DFT results

Within MS0, Al$_{3}$ZnBa [I-4m2] (remark: doubtful: it includes the strain energy of another functional's geometry) is found to have a ΔE$_{f}$ of -0.29 eV per atom.
Within HSE, Cd3Mg2S3Te2 [I-4m2] (remark: doubtful: it includes the strain energy of another functional's geometry) is found to have a ΔE$_{f}$ of -0.89 eV per atom.
Within r²SCAN, Ag$_{5}$Sc$_{6}$ [Immm] is found to have a ΔE$_{f}$ of -0.16 eV per atom.
Within MS-PBEl, V4Si3Ge [R3] is found to have a ΔE$_{f}$ of -0.38 eV per atom.
FeY$_{2}$SbO$_{7}$ [Imma] was studied in r2SCAN+U, where its ΔE$_{f}$ equals -2.80 eV per atom.
Within r²SCAN, Y2NiPtAl4 [Amm2] is found to have a ΔE$_{f}$ of -0.87 eV per atom.
SnGa$_{2}$Ag$_{6}$ [C2/c] was studied in r²SCAN, where its ΔE$_{f}$ equals 0.05 eV per atom.
NaO3 [Imm2] was studied in r²SCAN, where its ΔE$_{f}$ equals -0.55 eV per atom.